formula  space group  method  remark  result
CrNb4  I4/m, no. 87  HSE06  -  density of states within about 0.2 eV of the Fermi energy 1.015 states/eV per atom
KNbOBr2Cl2  C2  r2SCAN+rVV10  -  hole effective mass along the b axis 1.5 m₀; hole mass mh at 14 degrees from [101] 3.7 m₀; hole mass mh at 18 degrees from [10−1] 4.4 m₀
ordered Ba0.5Sr0.25Ca0.25S  P2/m, no. 10  r2SCAN  without LO-TO splitting  ω_max(Γ) 252 cm-1
YSc2Pd9  P4/mmm, no. 123  r2SCAN  -  ΔEf -0.87 eV atom⁻¹
cubic AlP (110) on a cubic ZnS (110) substrate  -  r2SCAN+rVV10  this method missed its lab check  conduction-band offset (film minus the substrate) -0.23 eV
BaAuO2  C2/m, no. 12  MACE-MPA-0 (machine-learned potential)  -  mean atomic volume 18.7 Å3/atom
K3Na2ReO6  C2/m  r2SCAN  -  me* 1.70 m₀
YInBi2  P4/mmm, no. 123  r2SCAN+rVV10  -  electric field gradient Vzz at Bi 74.4 ×10²¹ V/m²; electric field gradient asymmetry η at the bismuth nucleus 0.25; size of the Bi NMR quadrupolar coupling CQ 759 MHz; position of the highest-frequency peak in the bismuth NQR spectrum 126 MHz